Sc2ThS4 (space group P2/m) by DFT-r2SCAN -> cell volume V (7 atoms) 156.7 Å³, volume per atom 22.39 Å³